{"formula": "OSr₂Te", "sg": "P4/nmm", "case": "8 GPa", "xc": "MGGAC", "directionally averaged hole effective mass (harmonic mean) [m0]": 0.731, "median optical transition energy [eV]": 7.074}
{"formula": "MgCrO4", "sg": "Cmcm", "xc": "the Bethe-Salpeter equation for an X-ray absorption spectrum (on r2SCAN's bands)", "remark": "at one of O's 2 sites", "Bethe–Salpeter O 1s photoabsorption cross section at the lowest-energy peak [Mb]": 3.09}
{"formula": "tantalum molybdenum boride (Ta₂MoB₂)", "sg": "P4/mbm", "xc": "DFT-r2SCAN", "remark": "metallic, and in good metals electrons carry most of the heat", "B/G ratio": 1.35, "longitudinal acoustic velocity [km/s]": 6.66, "shear sound velocity [km/s]": 4.06, "average sound velocity [km/s]": 4.49, "θ_D [K]": 582, "minimum lattice thermal conductivity [W m⁻¹ K⁻¹]": 1.6}
{"formula": "As₂O₆Sr", "sg": "P6₃/mcm", "xc": "DFT-r2SCAN", "bulk modulus [GPa]": 125}